r2SCAN meta-GGA gives Sb₅Se₈ (space group F4̄3m) a mass density of 4.97 g/cm³, an energy relative to the most stable decomposition products of 76 meV atom⁻¹, a cohesive energy of the solid of 2.73 eV atom⁻¹ and a Fermi-level density of states of 0.42 per eV per atom.

r²SCAN+rVV10 predicts that Al₂BePo₄ (space group I4̄) has an energy above the hull (EAH) of 0.0 meV atom⁻¹, a cohesive energy of the solid of 3.26 eV atom⁻¹, a mass density of 6.78 g/cm³ and an E_form (SOC) of -0.117 eV atom⁻¹.